SevenNet-l3i5+D3(BJ) (machine-learned potential) gives Cd8O2Se5S (P1) a volume of the unit cell (16 atoms) of 394.1 Å³.
r2SCAN meta-GGA predicts that Cs₉MgI₁₁ (#173) has a cell volume of 2465 Å³, a number of atoms in the cell of 42 and a volume per atom of 58.69 Å³.
DFT (PBEsol) predicts that Cd4SnSiO8 (P2/m) has a unit cell volume (14 atoms) of 165.9 Å³ and a volume per atom of 11.85 Å³.
DFT (PBEsol) predicts that příbramite (copper antimony diselenide) (#62) has a conventional cell volume of 367.1 Å³ and a number of formula units Z of 4.
r2SCAN meta-GGA predicts that PrFeGe₂ (#2) has a unit cell volume of 157.5 Å³ and a number of formula units Z of 2.
SCAN gives Ni₃Ga₂Al (#164) a cell volume V of 69.96 Å³, a number of atoms in the cell of 6 and a volume per atom of 11.66 Å³.
BLYP predicts that In₄Bi₃P (#215) has a unit cell volume of 315.1 Å³, a number of atoms in the cell of 8 and a volume per atom of 39.39 Å³.
DFT (PBE) gives Al (Im-3m) a volume of the unit cell (2 atoms) of 33.93 Å³.